Computed values

Formula  Space group  Case  Method  Stress along the uniaxial loading direction (positive for tension) [GPa]
MnRhCoGe  F$\bar{4}$3m  ε_[111] = -1%, uniaxial  DFT-r2SCAN  -2.966